Calculated properties

Calculations on Sr2CeWS6 (P4/mmm) with SevenNet-0 (machine-learned potential) yield a unit-cell volume (Z = 1) of 256.9 Å³.
With rVV10, we obtain for TeP2O6F2 (P-3) a conventional cell volume (Z = 1) of 160.2 Å³.
With PET-OMat-S+D3(BJ) (machine-learned potential), we obtain for delafossite silver indium oxide a cell volume V (hexagonal axes, 12 atoms) of 179.9 Å³.
Calculations on Ga3AlN4 (Pmc2_1) with MACE-MPA-0 (machine-learned potential) yield a cell volume V of 183.1 Å³ and a number of formula units Z of 2.
With r2SCAN meta-GGA, we obtain for CsCl-type CoTi a unit cell volume (Z = 1) of 26.72 Å³ and a volume per atom of 13.36 Å³.
Calculations on Al2HfS5 (R3m) with r2SCAN+rVV10 yield a cell volume V (hexagonal axes) of 494.6 Å³ and a number of formula units Z of 3.
Calculations on Ta2Ga (P6_3/mmc) with GGA-PBE yield a unit cell volume (6 atoms) of 102.3 Å³ and a volume per atom of 17.05 Å³.
With r2SCAN meta-GGA, we obtain for Zn3BeAl8O16 (P-4m2) a cell volume (Z = 1) of 254.8 Å³.
Calculations on YSc5Al4 (P4/mmm) with r2SCAN meta-GGA yield a unit cell volume (10 atoms) of 211.6 Å³.
With PET-OMAD-S (machine-learned potential), we obtain for cubic germanium selenide a cell volume of 171.9 Å³, a number of formula units Z of 4 and a volume per atom of 21.49 Å³.
Calculations on ordered In0.5Al0.5As (Pna2_1) with r2SCAN meta-GGA yield a volume of the conventional unit cell (16 atoms) of 407.2 Å³.
With SCAN, we obtain for Co2GaGe (Fm-3m) a cell volume V of 187.1 Å³ and a number of atoms in the cell of 16.
Calculations on HfNiSiAs (P4/nmm) with SOGGA yield a cell volume V of 118.4 Å³ and a number of atoms in the cell of 8.
Calculations on SnNbS2 (P6_3/mmc) with r2SCAN+rVV10 yield a unit cell volume of 167.1 Å³, a number of atoms in the cell of 8 and a volume per atom of 20.89 Å³.
With MACE-MPA-0 (machine-learned potential), we obtain for Ni4SiGeO8 (F-43m) a cell volume V of 560.1 Å³ and a number of formula units Z of 4.
With GGA-PBEsol, we obtain for Ni2Au2In3Sn (Pmm2) a volume of the conventional unit cell (Z = 1) of 145.3 Å³.
Calculations on rocksaline MgMoN2 with r2SCAN meta-GGA yield a unit cell volume of 77.12 Å³ and a number of atoms in the cell of 8.
Calculations on Ru3GaGe2 (P6/mmm) with MACE-MPA-0 (machine-learned potential) yield a volume of the unit cell of 101.2 Å³, a number of atoms in the cell of 6 and a volume per atom of 16.86 Å³.
With r2SCAN meta-GGA, we obtain for CaMg3La2 (P4/mmm) a volume of the conventional unit cell of 189.4 Å³ and a number of formula units Z of 1.
With GGA-PBE, we obtain for Fe (I4/mmm) a volume of the conventional unit cell (2 atoms) of 21.79 Å³.
With r2SCAN+rVV10, we obtain for BaNbO3Br (I4mm) a cell volume V (Z = 2) of 221.9 Å³.
Calculations on Ag3BiSe4 (I-42m) with GGA-PBEsol yield a conventional cell volume (Z = 2) of 437.3 Å³.
Calculations on Ti5NbIr6 (Immm) with HSE06 hybrid DFT yield a unit-cell volume (24 atoms) of 356.0 Å³ and a volume per atom of 14.83 Å³.
Calculations on CaCuOS (Cmcm) with MACE-MPA-0 (machine-learned potential) (remark: doubtful: it relaxed to a cell whose proportions differ from the given one's by over 8%) yield a unit-cell volume (16 atoms) of 250.8 Å³.
Calculations on bismuth monotelluride (BiTe) (Fm-3m) with GGA-PBEsol yield a cell volume of 260.6 Å³ and a number of atoms in the cell of 8.
With r2SCAN+U, we obtain for Na3LaMn3O3(AsO4)3 (P6_3/m) a unit cell volume of 659.0 Å³ and a number of atoms in the cell of 50.
With GGA-PBEsol, we obtain for BaOsF6 (R-3m) a volume of the unit cell (hexagonal axes, 24 atoms) of 349.9 Å³.
Calculations on BaZnIn2Ge (Imm2) with r2SCAN meta-GGA yield a unit cell volume of 261.3 Å³ and a number of formula units Z of 2.
Calculations on CsAsS (R-3) with r2SCAN+rVV10 yield a unit cell volume (hexagonal axes) of 1932 Å³ and a number of atoms in the cell of 54.
With optB88-vdW, we obtain for CoNi2InSb (P-6m2) a conventional cell volume of 80.56 Å³ and a number of formula units Z of 1.
With GGA-PBEsol, we obtain for Ta4Ru5Co (C2/m) a volume of the conventional unit cell of 295.8 Å³ and a number of formula units Z of 2.
Calculations on Tb2Co2Al (Immm) with r2SCAN meta-GGA yield a cell volume (10 atoms) of 187.6 Å³.